r2SCAN+rVV10 gives Pnma Pt2Ge3(100) on P63/mmc Sc2O2S(0001) a shortest interatomic distance across the interface of 2.14 Å and a dipole potential step across the interface of 0.54 eV.

r2SCAN+rVV10 predicts that R-3m SrSn2As2(0001) on I-42d CuPN2(110) has a shortest interatomic distance across the interface of 2.20 Å and a dipole potential step across the interface of -1.34 eV.

r2SCAN+rVV10 predicts that NbO (100) grown on BaGeO₃ (001) has a shortest interatomic distance across the interface of 2.00 Å and a dipole potential step across the interface of 1.47 eV.

r2SCAN+rVV10 predicts that Zr (10-10) grown on Ca₂GeO₄ (100) has a shortest interatomic distance across the interface of 2.22 Å and a dipole potential step across the interface of 3.04 eV.

r2SCAN+rVV10 gives PdSi (111) grown on trigonal La₂O₃ (0001) a shortest interatomic distance across the interface of 1.65 Å and a dipole potential step across the interface of 2.01 eV.